Calculated properties

crystal	symmetry	functional	result
Hf2Ru5B2As	P4/mbm	r²SCAN	nearest-neighbour bond length d(Ru–B) 2.21 angstrom; nearest-neighbour bond length d(Ru–As) 2.58 angstrom; nearest-neighbour bond length d(Hf–B) 2.65 angstrom
La2CuRuO6	P-1	r2SCAN+U	nearest-neighbour bond length d(Ru–O) 1.95 angstrom; nearest-neighbour bond length d(Cu–O) 1.98 angstrom; nearest-neighbour bond length d(La–O) 2.33 angstrom
CoGe	C2/m	r²SCAN	nearest-neighbour bond length d(Co–Ge) 2.39 angstrom
Ca3Pd2Pt	Cmmm	r²SCAN	nearest-neighbour bond length d(Ca–Pt) 2.98 angstrom; nearest-neighbour bond length d(Ca–Pd) 3.01 angstrom
C24H34N2O2Si2	P-1	r2SCAN+rVV10	nearest-neighbour bond length d(H–C) 1.09 angstrom; nearest-neighbour bond length d(N–C) 1.34 angstrom; C–C nearest-neighbor distance 1.39 angstrom; nearest-neighbour bond length d(C–O) 1.42 angstrom; nearest-neighbour bond length d(Si–O) 1.68 angstrom
MgMn2Pt9	P4/mmm	r²SCAN	nearest-neighbour bond length d(Mn–Pt) 2.76 angstrom; Pt–Pt nearest-neighbor distance 2.76 angstrom; nearest-neighbour bond length d(Mg–Pt) 2.77 angstrom
SrAu3Si	I4mm	r²SCAN	nearest-neighbour bond length d(Au–Si) 2.40 angstrom; nearest-neighbour bond length d(Sr–Au) 3.35 angstrom
FeP2O7	P-1	r2SCAN+U	nearest-neighbour bond length d(P–O) 1.50 angstrom; nearest-neighbour bond length d(Fe–O) 1.94 angstrom
TlHgAuS2	P2/c	r2SCAN+rVV10	nearest-neighbour bond length d(Au–S) 2.32 angstrom; nearest-neighbour bond length d(Hg–S) 2.59 angstrom; nearest-neighbour bond length d(Tl–S) 3.10 angstrom
SrMgPt	P4/nmm	r²SCAN	nearest-neighbour bond length d(Mg–Pt) 2.73 angstrom; nearest-neighbour bond length d(Sr–Pt) 3.26 angstrom
Co8Au	I4/mmm	r²SCAN	Co–Co nearest-neighbor distance 2.38 angstrom; nearest-neighbour bond length d(Co–Au) 2.61 angstrom
ZrOSCl6	P21/c	r2SCAN+rVV10	nearest-neighbour bond length d(O–S) 1.47 angstrom; nearest-neighbour bond length d(S–Cl) 2.06 angstrom; nearest-neighbour bond length d(Zr–O) 2.27 angstrom; nearest-neighbour bond length d(Zr–Cl) 2.36 angstrom
Tl2CuHgBr6	C2/m	r2SCAN+U+rVV10	nearest-neighbour bond length d(Cu–Br) 2.43 angstrom; nearest-neighbour bond length d(Hg–Br) 2.48 angstrom; nearest-neighbour bond length d(Tl–Br) 3.27 angstrom
Cs2HgPu3O12	P-1	r2SCAN+U	nearest-neighbour bond length d(Pu–O) 1.77 angstrom; nearest-neighbour bond length d(Hg–O) 2.01 angstrom; nearest-neighbour bond length d(Cs–O) 3.13 angstrom
NaZn(CO3)(OH)	Pc	r²SCAN	nearest-neighbour bond length d(H–O) 0.98 angstrom; nearest-neighbour bond length d(C–O) 1.28 angstrom; nearest-neighbour bond length d(Zn–O) 1.91 angstrom; nearest-neighbour bond length d(Na–O) 2.37 angstrom
LiIn2S3I	Cm	r2SCAN+rVV10	nearest-neighbour bond length d(Li–S) 2.43 angstrom; nearest-neighbour bond length d(In–S) 2.44 angstrom; nearest-neighbour bond length d(In–I) 2.72 angstrom
RhPdAl2	P4/mmm	r²SCAN	nearest-neighbour bond length d(Rh–Al) 2.58 angstrom; nearest-neighbour bond length d(Pd–Al) 2.65 angstrom
LiUAsN	P4/nmm	r²SCAN	nearest-neighbour bond length d(U–N) 2.25 angstrom; nearest-neighbour bond length d(Li–As) 2.56 angstrom
Ca2SnTe4	Pnma	r2SCAN+rVV10	nearest-neighbour bond length d(Sn–Te) 2.73 angstrom; nearest-neighbour bond length d(Ca–Te) 3.12 angstrom
MgMnFeO4	P4122	r2SCAN+U	nearest-neighbour bond length d(Fe–O) 1.89 angstrom; nearest-neighbour bond length d(Mn–O) 1.93 angstrom; nearest-neighbour bond length d(Mg–O) 2.03 angstrom
BaPd3Si2	P6/mmm	r²SCAN	nearest-neighbour bond length d(Pd–Si) 2.49 angstrom; nearest-neighbour bond length d(Ba–Si) 3.50 angstrom
Lu2TiO5	C2/c	r²SCAN	nearest-neighbour bond length d(Ti–O) 1.94 angstrom; nearest-neighbour bond length d(Lu–O) 2.12 angstrom
TaIr2	Cmmm	r²SCAN	nearest-neighbour bond length d(Ta–Ir) 2.70 angstrom
Y3InTe6	Cmc21	r2SCAN+rVV10	nearest-neighbour bond length d(In–Te) 2.76 angstrom; nearest-neighbour bond length d(Y–Te) 3.04 angstrom
MgMn5Ti(PO4)6	P1	r2SCAN+U	nearest-neighbour bond length d(P–O) 1.50 angstrom; nearest-neighbour bond length d(Ti–O) 1.85 angstrom; nearest-neighbour bond length d(Mn–O) 1.88 angstrom; nearest-neighbour bond length d(Mg–O) 2.00 angstrom
RbTe2F9	P-1	r2SCAN+rVV10	nearest-neighbour bond length d(Te–F) 1.88 angstrom; nearest-neighbour bond length d(Rb–F) 2.80 angstrom
Hf6Sn2B	P-62m	r²SCAN	nearest-neighbour bond length d(Hf–B) 2.51 angstrom; nearest-neighbour bond length d(Hf–Sn) 2.96 angstrom
antiperovskite Nd3AlC	-	r²SCAN	nearest-neighbour bond length d(Nd–C) 2.55 angstrom; nearest-neighbour bond length d(Nd–Al) 3.61 angstrom
Sc6Fe2Bi	Immm	r²SCAN	Fe–Fe nearest-neighbor distance 2.15 angstrom; nearest-neighbour bond length d(Sc–Fe) 2.62 angstrom; nearest-neighbour bond length d(Sc–Bi) 3.01 angstrom
B2 YAg	-	r²SCAN	nearest-neighbour bond length d(Y–Ag) 3.14 angstrom
Rb2NiMnSe4	Fddd	r2SCAN+rVV10	nearest-neighbour bond length d(Ni–Se) 2.33 angstrom; nearest-neighbour bond length d(Mn–Se) 2.34 angstrom; nearest-neighbour bond length d(Rb–Se) 3.51 angstrom
Fr2NpO3	Cmc21	r2SCAN+rVV10	nearest-neighbour bond length d(Np–O) 2.03 angstrom; nearest-neighbour bond length d(Fr–O) 3.03 angstrom